First-principles data

Within EAM (force field), Ag1 Al4 Co3 in #229 is found to have a unit-cell volume (16 atoms) of 227.5 Å³. Within AM05, Al4 N3 P1 in #215 is found to have a unit-cell volume of 101.7 Å³, a number of formula units Z of 1 and a volume per atom of 12.72 Å³. Within r2SCANh, Ba1 Cu2 S4 Sn1 in #152 is found to have a unit-cell volume of 556.1 Å³ and a number of atoms in the cell of 24. Rh2ZnTe in Fm-3m was studied in r2SCAN meta-GGA, where its unit-cell volume (Z = 4) equals 249.1 Å³ and its volume per atom equals 15.57 Å³. Ta1 W7 in #123 was studied in PET-OMAD-S (machine-learned potential), where its unit-cell volume (8 atoms) equals 127.2 Å³. PtCu2Au2 in Cmmm was studied in r2SCAN meta-GGA, where its unit-cell volume equals 150.0 Å³ and its number of atoms in the cell equals 10. Hf1 Rh8 Zn3 in #156 was studied in BEEF-vdW, where its unit-cell volume (Z = 1) equals 190.5 Å³. Mo1 O10 Pb4 W1 in #8 was studied in r2SCAN meta-GGA, where its unit-cell volume equals 553.3 Å³, its number of atoms in the cell equals 32 and its volume per atom equals 17.29 Å³. Cs3H2F in Immm was studied in r2SCAN meta-GGA, where its unit-cell volume (Z = 2) equals 362.9 Å³. Li1 Pu1 Se4 Zr1 in #74 was studied in r2SCAN+rVV10, where its unit-cell volume (Z = 4) equals 749.8 Å³ and its volume per atom equals 26.78 Å³. Within r2SCAN meta-GGA, wolframite-type GaNbO₄ is found to have a unit-cell volume of 127.2 Å³ and a number of formula units Z of 2. Within DFT-LDA, Ca1 F3 Li1 in #221 is found to have a unit-cell volume (Z = 1) of 47.37 Å³. Within PET-OMAD-S (machine-learned potential), Cd3 Na2 S4 in #215 is found to have a unit-cell volume (9 atoms) of 221.8 Å³. Within HSE06+D3, B3 AlSb is found to have a unit-cell volume of 225.4 Å³ and a number of formula units Z of 4. Mg1 Sm2 Y1 in #99 was studied in HSE06 hybrid DFT, where its unit-cell volume equals 151.0 Å³ and its number of formula units Z equals 1. Ni3 Si3 Y1 in #139 was studied in r2SCAN meta-GGA, where its unit-cell volume (28 atoms) equals 380.0 Å³ and its volume per atom equals 13.57 Å³. Within RPBE, La1 O3 Sc1 in #156 is found to have a unit-cell volume (5 atoms) of 73.26 Å³. Within HSE06 hybrid DFT, Li2 Na1 S2 Se2 Ta1 in #42 is found to have a unit-cell volume (Z = 4) of 806.1 Å³. cinnabar CdTe in P3221 was studied in HSE06+D3, where its unit-cell volume equals 177.7 Å³, its number of atoms in the cell equals 6 and its volume per atom equals 29.62 Å³. Within PET-OMat-S (machine-learned potential), Pt6 Si4 Ti1 in #187 is found to have a unit-cell volume (Z = 1) of 168.4 Å³. Sn1 Te4 Zr1 in #44 was studied in rev-vdW-DF2, where its unit-cell volume equals 360.5 Å³, its number of atoms in the cell equals 12 and its volume per atom equals 30.05 Å³. MoRu in R-3m was studied in DFT (PBEsol), where its unit-cell volume (hexagonal axes, 6 atoms) equals 86.20 Å³ and its volume per atom equals 14.37 Å³. Within r2SCAN meta-GGA, Lu6 O11 Sr2 in #12 is found to have a unit-cell volume of 541.5 Å³, a number of atoms in the cell of 38 and a volume per atom of 14.25 Å³. Be15 Pb1 S8 Te8 in #5 was studied in r2SCANh, where its unit-cell volume (Z = 2) equals 1219 Å³ and its volume per atom equals 19.05 Å³. Li1 Rb2 Sb1 in #216 was studied in r2SCAN+D3(BJ), where its unit-cell volume (Z = 4) equals 529.9 Å³ and its volume per atom equals 33.12 Å³. Within r2SCAN+rVV10, Ag1 Ga2 Li1 S4 in #82 is found to have a unit-cell volume of 327.5 Å³, a number of formula units Z of 2 and a volume per atom of 20.47 Å³. Au1 Ni1 O2 in #166 was studied in r2SCAN+U, where its unit-cell volume (hexagonal axes, Z = 3) equals 138.8 Å³. Within DFT (PBE), Cd3 I3 P1 in #36 is found to have a unit-cell volume (28 atoms) of 1068 Å³. Within DFT (PBEsol), Cs2ClBr in P4/mmm is found to have a unit-cell volume of 143.7 Å³ and a number of atoms in the cell of 4. Al1 In1 N2 in #156 was studied in DFT (PBE), where its unit-cell volume equals 52.91 Å³ and its number of atoms in the cell equals 4. B2 MoW in #221 was studied in HSE06 hybrid DFT, where its unit-cell volume equals 31.23 Å³ and its number of formula units Z equals 1. Within DFT (PBEsol), Cd1 Mg1 O4 Zn2 in #38 is found to have a unit-cell volume (16 atoms) of 215.4 Å³ and a volume per atom of 13.46 Å³.